Formula & Symmetry & Case & Theory & Abbe number \\
\hline
BiGaO3 & Cm & gap: HSE06, wavelength: 589, thickness: 500 & an independent-particle absorption spectrum (r2SCAN+rVV10, shifted to HSE06's gap) & 23.1 \\
Pb2ZrVO6 & I4mm, no. 107 & gap: HSE06, wavelength: 589, thickness: 500 & an independent-particle absorption spectrum (r2SCAN+U, shifted to HSE06's gap) & 25.5 \\
scheelite-type thorium orthogermanate & - & - & r2SCAN with independent particles and HSE06's gap & 51.1 \\
Cs2U2O7 (caesium diuranate) & C2/m, no. 12 & gap: HSE06, wavelength: 589, thickness: 500 & an independent-particle absorption spectrum (PBEsol, shifted to HSE06's gap) & 23.4 \\